DFT results

rev-vdW-DF2 run on hexagonal BrHIY [P63mc, No. 186] finished: lowest optical-branch frequency at the BZ center (negative for an imaginary mode) = 19.02 cm^-1
DFT-HSE06 run on rhombohedral Ag2As3CuSr3 [R32, No. 155], at 6 GPa finished: lowest optical-branch frequency at the BZ center (negative for an imaginary mode) = 70.92 cm^-1
CHGNet 0.3.0 (machine-learned potential) run on monoclinic La2NaO6Ta [P21/c, No. 14], +0.75% shear strain between [010] and [100] finished: lowest optical-branch frequency at the BZ center (negative for an imaginary mode) = 46.48 cm^-1
SevenNet-0 (machine-learned potential) run on monoclinic FeMn2 [C2/m, No. 12] finished: lowest optical-branch frequency at the BZ center (negative for an imaginary mode) = 119.9 cm^-1
SevenNet-0 (machine-learned potential) run on cubic H6IrNaPb [F-43m, No. 216] finished: lowest optical-branch frequency at the BZ center (negative for an imaginary mode) = 28.11 cm^-1
SevenNet-0 (machine-learned potential) run on Co4N [Pm-3m] finished: lowest optical-branch frequency at the BZ center (negative for an imaginary mode) = 105.2 cm^-1
rigid-ion Morse (force field) run on monoclinic NiO6Zn5 [C2/m, No. 12], +3% shear strain between [100] and [010] finished: lowest optical-branch frequency at the BZ center (negative for an imaginary mode) = 150.3 cm^-1
DFT-PBEsol run on GaAlAs2 [P21/m] finished: lowest optical-branch frequency at the BZ center (negative for an imaginary mode) = 46.42 cm^-1, average lattice thermal conductivity at 300 K = 24.50 W/(m K), isotropic average of the lattice thermal conductivity tensor at 300 K in the absence of isotopic disorder = 24.79 W/(m K); vs measured: Al0.5Ga0.5As (alloy, F-43m): thermal conductivity 11 W/(m K) (alloy)